DFT results

Task: estimate the MACE-MPA-0 (machine-learned potential) result for Cd5S3Se2 (R3m).
Answer: volume of the unit cell (hexagonal axes, 30 atoms) 834.9 Å³